Simulation summary

formula	space group	system	method	result
intermetallic V2Au	C2/m	-	r2SCAN + SOC	magnetic anisotropy constant K 1.13 MJ/m³; E_MAE 0.31 meV per magnetic atom
AgB2PO6	C2/c	-	r2SCAN+rVV10	principal component of the electric field gradient at the phosphorus site -6.09 ×10²¹ V/m²; (Vxx − Vyy)/Vzz at the P site 0.88
C16H4AgCl4N8	I41/a	-	r2SCAN+rVV10	lightness in the CIE L*a*b* color space 47; a* (CIELAB colour) 6; CIELAB yellow-blue coordinate b* 29; CIELAB chroma 29
SrTe (strontium monotelluride)	P63/mmc	under 1.5 GPa	optB88-vdW	lowest Γ-point phonon frequency excluding acoustic modes (imaginary reported as negative) 86.36 1/cm
intermetallic CaCo4Ga8	I4/mmm	-	r2SCAN	principal component of the electric field gradient at the calcium site 2.49 ×10²¹ V/m²; (Vxx − Vyy)/Vzz at the Ca site 0.00; magnitude of e²qQ/h at the Ca site 2.46 MHz; highest Ca NQR frequency 0.527 MHz; principal component of the electric field gradient at the cobalt site 1.81 ×10²¹ V/m²; (Vxx − Vyy)/Vzz at the Co site 0.14
Tl2Cu2GeTe4	Fmm2	-	r2SCAN+rVV10	lightness in the CIE L*a*b* color space 70; a* (CIELAB colour) 2; CIELAB yellow-blue coordinate b* -1; CIELAB chroma 2
intermetallic TaMo	P4mm	-	SG4	calculated VBM–CBM gap 0.00 eV
PdPt6Sn	P4/mmm	-	r2SCAN	interband contribution to ε2 at 3 eV 14; interband contribution to ε2 at 5 eV 5.9
ordered FrI0.8Cl0.2	Immm	-	r2SCAN+rVV10	principal component of the electric field gradient at the chlorine site 0.93 ×10²¹ V/m²; (Vxx − Vyy)/Vzz at the Cl site 0.93; magnitude of e²qQ/h at the Cl site 1.84 MHz; highest Cl NQR frequency 1.04 MHz
(116)-oriented intermetallic Pd4Cu3Al2 surface	I4/mmm	-	PBEsol	γ_surf 1.81 J/m^2
C6H4Cl2O2	P21/c	-	r2SCAN + SOC	valence-band spin splitting 0.00 meV; linear-in-k valence-band spin-splitting parameter 0.00 eV Å; conduction-electron spin splitting 0.00 meV; SOC-induced spin-splitting parameter α (conduction band) 0.00 eV Å
sodium lithium magnesium selenide NaLiMgSe2	P3m1	-	r2SCAN	ΔE_hull 0.0 meV per atom; E_coh 3.31 eV per atom; mass per unit volume 3.16 g/cc